## trigonal Ag2Pt7 (P-31m), (0001) face, d_slab = 13.8 Å
hybrid DFT (HSE06) results
remark: doubtful: it includes the strain energy of another functional's geometry
surface energy: 1.31 J/m²

## Ca4YSb3 (P-31m), (0001) surface
DFT (r2SCAN) results
surface energy: 0.52 J/m²

## tetragonal NiRb2H4 (I4/mmm), (100) face, d_slab = 5.9 Å
PET-OMat-S (machine-learned potential) results
surface energy: 0.18 J/m²

## triclinic ordered Zr0.75Ti0.25O2 (P1), (001) face
DFT (r2SCAN) results
surface energy: 1.23 J/m²